With r²SCAN, we obtain for the potassium palladium sulfide K2PdS2 (#36) a minimum optical phonon frequency ω_min at the Γ point (imaginary modes negative) of 24.27 cm⁻¹. With r²SCAN, we obtain for ordered In0.25Al0.75N (#8) a Pugh's ratio B/G of 1.83, a longitudinal speed of sound of 8.51 km/s, a vt of 4.78 km/s, a Debye sound velocity vD of 5.32 km/s, a Debye temp. of 699 K and a minimum phonon thermal conductivity of 2.0 W/mK. Calculations on the lanthanum niobium nitride La2Nb2N3 (#12) with r²SCAN yield a compression modulus of 137 GPa. With rSCAN, we obtain for the iron cobalt nitride Fe3CoN4 (#215) a volume of 9.3 A^3/atom. Calculations on TiNi6Ge (Fm-3m) with r²SCAN yield a crystallographic density Dx of 8.77 g/cm^3, a formation energy with respect to competing phases of 47 meV atom⁻¹, a cohesive energy Ec of 4.87 eV atom⁻¹ and a N(EF) of 0.26 per eV per atom. With r²SCAN, we obtain for the sodium niobium sulfide NaNbS2 (#194) (calculated at 600 K) a median speed of heat-carrying phonons along the lowest-κ direction of 1.7 km/s and a κ-weighted median phonon lifetime for transport along the least conductive direction of 6.2 ps. With r2SCAN+rVV10, we obtain for X1-La2SiO5 (10-1) on an orthorhombic Ag3AsS4 (010) substrate a work of separation of 0.47 J/m², a shortest interatomic distance across the interface of 2.22 Å and a dipole-induced potential shift at the interface of -0.59 eV. Calculations on W (110)/ZrO2 (101) (tetragonal zirconia type) with r2SCAN+rVV10 (remark: this method failed a lab check: a work of adhesion's change between two substrates) yield a work of separation of 1.79 J/m², a Wad (capped at 2γ_metal) of 1.79 J/m² and a contact angle (CA) of 123 °. Calculations on Sc5In intermetallic (#65) with r²SCAN yield a partial DOS of Sc 3d states at EF per eV and Sc atom of 0.59, a partial DOS of In 5s states at EF per eV and In atom of 0.006 and a partial DOS of In 5p states at EF per eV and In atom of 0.14. With r²SCAN, we obtain for Hg3Te2Cl2 (#199) an E_form of -0.54 eV atom⁻¹. With r2SCAN+U shifted to the HSE06 gap, we obtain for ZnCoTe3O8 (#5) a refractive index in the long-wavelength limit of 2.03, an electronic part of the relative permittivity (εel) of 4.13, a 589 nm refractive index of 2.09, a double refraction at long wavelengths of 0.130, a Δn(589 nm) of 0.147 and an Abbe's number of 25. Calculations on BaCaTe4 (P4/nbm) with r2SCAN+rVV10 yield a compression modulus of 37 GPa. With r²SCAN, we obtain for the scandium nickel rhodium boride ScNi2RhB (#123) a partial DOS of Sc 3d states at EF per eV and Sc atom of 0.33, a partial DOS of Ni 3d states at EF per eV and Ni atom of 0.67, a partial DOS of Rh 4d states at EF per eV and Rh atom of 0.49 and a partial DOS of B 2p states at EF per eV and B atom of 0.50. With HSE06+D3(BJ), we obtain for C4H10N2S4 (#14) (under 2 GPa pressure) a calculated bandgap energy of 1.11 eV. With r2SCAN+U, we obtain for PbCo(SeO3)2 (#33) an energy above hull (E_hull) of 0.0 meV atom⁻¹, a crystallographic density Dx of 6.16 g/cm^3 and a formation energy with SOC of -1.132 eV atom⁻¹. In the lab, PbCo(SeO3)2 (α, orthorhombic) shows a density of 6.205 g/cm³ (single crystal, calculated from X-ray cell). Calculations on ordered PbSi0.5Ge0.5C (#156) with HSE06 yield a density of electronic states g(E) within roughly 0.4 eV on either side of the Fermi level of 0.204 states/eV per atom and a max. Γ phonon freq. (computed cell) of 673.9 cm⁻¹. Calculations on Cd2OTe (#122) with r²SCAN yield a one-dimensional r.m.s. amplitude of vibration of cadmium atoms at 0 K of 0.046 Å, a one-dimensional r.m.s. amplitude of vibration of oxygen atoms at 0 K of 0.059 Å and a one-dimensional r.m.s. amplitude of vibration of tellurium atoms at 0 K of 0.042 Å. With r²SCAN, we obtain for a neutral missing Y atom in YAG (YAG) (Y-rich limit) an unrelaxed defect formation energy of 15.88 eV and a change in net magnetisation of 3 μB. With r2SCAN+rVV10, we obtain for AgGe3Te4 (#6) an E_form of -0.04 eV atom⁻¹. Calculations on BaBeAsH (#129) with HSE06 yield a calculated minimum vertical gap between the valence and conduction bands of 1.54 eV, a calculated energy gap including spin-orbit interaction of 1.40 eV and a calculated minimum direct band gap with spin-orbit coupling of 1.42 eV. With r2SCAN+rVV10 with HSE06 band edges, we obtain for HfSeS on WTeSe (remark: this method failed a lab check: barrier for holes) a valence band discontinuity ΔEv (positive if higher in WTeSe) of 0.712 eV. Calculations on HfTa5Ru6 intermetallic (#65) with r²SCAN yield a CIELAB lightness L* of 76, a color coordinate a* of 1, a CIE 1976 b* coordinate of -4 and a C* of 4. With spline MEAM (force field), we obtain for omega-titanium (-2.4% uniaxial deformation along [1-100]) a minimum optical phonon frequency ω_min at the Γ point (imaginary modes negative) of 141.2 cm⁻¹. With r2SCAN with HSE06 band edges, we obtain for a missing Mg atom in ordered MgSn0.5Si0.5P2 (#82) (2c lattice site at (0, 0.5, 0.25) in reduced coordinates) (remark: further charges may be stable) a trap level Et − Ev (4+/3+) of 0.02 eV, a trap depth Ec − Et (4+/3+) of 2.32 eV, a trap level Et − Ev (3+/2+) of 0.09 eV, a trap depth Ec − Et (3+/2+) of 2.25 eV, a trap level Et − Ev (2+/-) of 0.81 eV and a trap depth Ec − Et (2+/-) of 1.53 eV. With r2SCAN+rVV10, we obtain for the potassium uranium selenide KUSe4 (#12) a crystallographic density Dx of 5.68 g/cm^3, a formation energy with respect to competing phases of 63 meV atom⁻¹ and a cohesive energy Ec of 4.12 eV atom⁻¹. Calculations on the magnesium manganese iodide MgMnI4 (#166) with r2SCAN+U+rVV10 yield a magnetic moment at the Mn site of 4.63 μB. Calculations on Ta14WSn (Cmmm) with r²SCAN yield a ρ × λ (worst axis) of 13.9 ×10⁻¹⁶ Ω m². With r²SCAN, we obtain for ZrPd3In2 intermetallic (#164) a number of 4d electrons per zirconium atom in filled states of 2.8, a normalized first moment of the occupied Zr 4d projected density of states about EF of -2.81 eV, a number of 4d electrons per palladium atom in filled states of 9.3, a normalized first moment of the occupied Pd 4d projected density of states about EF of -3.54 eV, a number of 5s electrons per indium atom in filled states of 1.1 and a normalized first moment of the occupied In 5s projected density of states about EF of -6.57 eV. Calculations on TiMnCoGa intermetallic (#47) with r²SCAN yield a calculated bandgap energy of 0.00 eV. Calculations on La(CN2)F (#63) with rev-vdW-DF2 yield a crystallographic density Dx of 4.99 g/cm^3 and a formation energy with respect to competing phases of -25 meV atom⁻¹. Calculations on Ba2Pt3AgBi4 intermetallic (#115) with r2SCAN+rVV10 yield a number of 6s electrons per bismuth atom in filled states of 1.8, a normalized first moment of the occupied Bi 6s projected density of states about EF of -11.17 eV, a number of 6p electrons per bismuth atom in filled states of 3.6 and a normalized first moment of the occupied Bi 6p projected density of states about EF of -3.17 eV. Calculations on tetragonal MoO2 (100) on an orthorhombic SrCO3 (100) substrate with r2SCAN+rVV10 (remark: this method failed a lab check: work of separation) yield a work of separation of 1.18 J/m².